Calculated properties

Task: estimate the r2SCAN+rVV10 result for trigonal rubidium telluride (Rb2Te) (P-3m1).
Answer: crystallographic density Dx 3.80 g cm⁻³ and E_coh 2.46 eV atom⁻¹
In the lab, Rb2Te (phase not stated) shows a density of 3.62 g/cm³ (pycnometric).

Q: What does r2SCAN meta-GGA give for Al32H (P-43m) (no spin)?
A: The crystallographic density Dx is 2.80 g cm⁻³, the E_coh is 3.53 eV atom⁻¹ and the electronic density of states at the Fermi level N(EF) is 0.35 per eV per atom.

Q: What does r2SCAN meta-GGA give for GeSi7 (R3m)?
A: The crystallographic density Dx is 2.73 g cm⁻³ and the E_coh is 4.56 eV atom⁻¹.

Task: estimate the r2SCAN meta-GGA result for hexagonal MgHf4InC2 (P-6m2).
Answer: crystallographic density Dx 10.2 g cm⁻³